Computed values

Compound	Space group	Case	Method	Result
NaPd₃Hg₅	P6/mmm	-	r2SCAN meta-GGA	D_calc 11.14 g/cm3; signed distance to the hull of all other phases (positive above) 26 meV/atom; E_coh per atom 1.97 eV per atom; Fermi-level density of states 0.32 per eV per atom
V12AlSn3	Pmmm	-	r2SCAN meta-GGA	calculated band-gap energy (incl. SOC) 0.00 eV
LaFe₃Si₂	P6₃/mmc	-	r2SCAN meta-GGA	Si 3p PDOS per atom integrated over occupied states 3.1; Si 3p-band center vs. E_F (occupied states) -3.34 eV
(010)-oriented Hf₃P surface	Cmcm	film 10.2 angstroms in thickness	r2SCAN meta-GGA	avg. NN distance r_NN 2.678 Å; vertical distance between the film's topmost and bottommost nuclei 8.801 Å; min. internuclear distance 2.645 Å